Computed values

When Ir2InO6 (#11) is calculated with r2SCAN, the magnetic moment per formula unit is 0.00 μB.
We ran r2SCAN on Be3Rh (#194) and found that its total magnetic moment per formula unit is 0.00 μB.
When Na2VO3 (Cmc21) is calculated with PBE, the net moment is 1.00 μB/formula unit.
We ran r2SCAN+rVV10 on ErAsSe (#129) (remark: 4f moments left out) and found that its magnetic moment is 0.00 μB/formula unit.
We ran BEEF-vdW on Pd2NiY7 (#36) (remark: the magnetic order is undecided) and found that its net magnetic moment is 1.51 μB/formula unit.
We ran r2SCAN on PtPd3Cs2H2 (#166) and found that its magnetic moment is 0.00 μB/formula unit.
When CrYF6 (#148) is calculated with r2SCAN (remark: other calculations of this phase find no net moment), the total spin moment is 3.00 μB per formula unit.
When MoSr2OS3 (#2) is calculated with r2SCAN, the total spin moment is 0.00 μB per formula unit.